Simulation summary

According to PBE, CoPtAl2 (#123) has a volume of the unit cell of 52.99 Å³, a number of atoms in the cell of 4 and a volume per atom of 13.25 Å³.
At the r²SCAN level, Bi4RhGe5O18 (#6) shows a volume of the unit cell (Z = 1) of 415.5 Å³ and a volume per atom of 14.84 Å³.
According to PBE, CaMgSn (#62) has a volume of the unit cell (12 atoms) of 327.6 Å³.
At the rev-vdW-DF2 level, Sn2S3 (C2/m) shows a volume of the unit cell of 231.4 Å³, a number of formula units Z of 2 and a volume per atom of 23.14 Å³.